| formula | space group | functional | result |
|---|---|---|---|
| Sr3Zn2In | #123 | r2SCAN | reflectivity at 450 nm 63 %; reflectivity at 550 nm 63 %; reflectivity at 633 nm 61 %; reflectivity at 650 nm 61 % |
| FrTl4F5 | #12 | r2SCAN | formation energy -2.01 eV per atom |
| Rb2BaPu2O7 | #139 | r2SCAN | effective density of states for holes at room temperature 3.9e+20 cm⁻³; ΔE to next VB (same spin) 0.26 eV; energy separation between the spin-up and spin-down valence-band maxima 0.00 eV |
| Ca3Ag3SiP2 | #189 | r2SCAN | hyperbolic spectral bandwidth Δ(ħω) 0.06 eV; absorptive part ε2 of the interband dielectric function averaged from 800 to 2500 nm 7.1 |